First-principles data

Formula; Space group; System; Functional; Remark; Result
Eu2Ir2O7; Fd-3m; -; DFT-r2SCAN; -; "closest Ir–O contact distance 2.00 Å; closest Eu–O contact distance 2.23 Å"
V5RhPt4; P4/mmm; -; DFT-r2SCAN; -; "logarithmic volume derivative of the magnetic moment 4.98; K 221 GPa"
MgSO4; #63; F incorporated on the O sublattice (F_O), 8f (0, 0.25, 0.06), growth conditions giving the lowest defect formation energy; r²SCAN with HSE06 band edges; -; E_form (EF at midgap) 2.01 eV
KSrCuBr5; #15; -; r²SCAN+U+rVV10; -; "ΔE_hull 103 meV atom⁻¹; density 3.52 g/cc"
Zr2SbS; #160; -; DFT-PBEsol; -; Debye temperature from elastic constants 373.9 K
Ti3Pd2Si3; #63; -; DFT-r2SCAN; -; "elastic constant C44 85.8 GPa; elastic constant C55 104 GPa; elastic constant C66 97.7 GPa"
IrSi3P2; #1; -; DFT-r2SCAN; signs depend on the cell's orientation; "piezoelectric polarisation per unit strain, e31 -0.04 C/m²; piezoelectric polarisation per unit strain, e32 -0.01 C/m²; piezoelectric polarisation per unit strain, e33 -0.09 C/m²; piezoelectric polarisation per unit strain, e34 0.00 C/m²; piezoelectric polarisation per unit strain, e35 -0.06 C/m²; piezoelectric polarisation per unit strain, e36 -0.02 C/m²"
GdAgTe2; #113; -; r²SCAN+rVV10; -; energy offset ΔE to the next same-spin valence band 0.18 eV
Cs2Y2USe6; #12; -; r²SCAN+rVV10; -; calculated bandgap energy 0.84 eV
PbSe; #8; -; r²SCAN+rVV10; -; "elastic constant C44 14.8 GPa; elastic constant C55 18.6 GPa; elastic constant C66 3.5 GPa; elastic constant C15 5.6 GPa; elastic constant C25 0.8 GPa; elastic constant C35 -0.6 GPa"
BaScAuS3; P21/m; (010) surface, 3.9 Å film; MACE-MPA-0 (machine-learned potential); -; surface energy 0.32 J m-2
Ta2Mn; #140; -; HISS; doubtful; "Voigt–Reuss–Hill shear modulus 80.95 GPa; Young's modulus E in the Hill approximation 208.1 GPa; elastic stiffness c11 254.1 GPa; elastic stiffness c12 127.2 GPa; elastic stiffness c13 91.55 GPa; elastic stiffness c33 325.9 GPa"
Y3HfN4; #65; -; DFT-r2SCAN; -; "root mean square displacement (RMSD) of N along the crystallographic a axis at 298 K 0.065 Å; b-axis RMS displacement of N at 298 K 0.066 Å; root-mean-square displacement of nitrogen along the c axis at 298 K 0.065 Å"
KPd2O3; R-3m; -; DFT-r2SCAN; -; low-frequency dielectric constant 8.1
Y2ScInO; #123; -; DFT-PBEsol; -; "lowest zone-center optical phonon frequency (negative if imaginary) 111.0 cm⁻¹; phonon contribution to the basal-plane electrical resistivity at 300 K 37.40 μΩ cm; c-axis resistivity due to electron-phonon scattering at 300 K 37.98 μΩ cm; e-ph coupling constant 0.512; electronic mean free path ℓ at 300 K 4.475 nm"
Pb2Fe2OS2F2; #139; -3% biaxial (001) strain at constant perpendicular cell length; DFT-r2SCAN; doubtful: the run may have ended in a false, metastable or unconverged electronic or spin state; lowest zone-center optical phonon frequency (negative if imaginary) 49.53 cm⁻¹
Li2NiO2; #71; -; r²SCAN+U; -; low-frequency dielectric constant 7.9
Sc6Mg2O; P-3m1; -; DFT-r2SCAN; -; "density 2.93 g/cc; decomposition energy (negative if stable) 36 meV atom⁻¹; cohesive energy (E_coh) 4.09 eV per atom; density of states at the Fermi level 0.84 per eV per atom"
La4SnSe3; #139; uniaxial strain ε = -2.25% along [110]; DFT-HSE06; -; calculated bandgap energy 0.00 eV
RuIr2; #71; -; DFT-r2SCAN; -; "fully quasi-harmonic mean linear thermal expansivity at T = 300 K computed with r2SCAN 7.1 ppm/K; fraction of the positive contribution to thermal expansion canceled by modes with negative Grüneisen parameters at 300 K (r2SCAN) 0.00 %"
double perovskite Gd2ZnTiO6; -; -; r²SCAN shifted to the HSE06 gap; -; "direct absorption onset at α = 1 μm⁻¹ 4.84 eV; calculated excess of the optical onset over the energy gap 0.05 eV; direct absorption onset at α = 10 μm⁻¹ 5.03 eV; 589 nm absorption coefficient due to k-conserving transitions 0.00 per μm; maximum theoretical PV efficiency for a 0.5-micrometer-thick absorber (direct absorption only) 0.0 %"
Sr5Cu2O8; #139; -; r²SCAN+U; -; "shear elastic modulus 48 GPa; modulus of elasticity in tension 125 GPa"
ST12 Ge; -; +3% biaxial strain parallel to (100); DFT-HSE06; -; calculated bandgap energy 0.71 eV
Sc3Ru2Fe; #123; -; MACE-MPA-0 (machine-learned potential); -; volume per atom 16.4 A^3/atom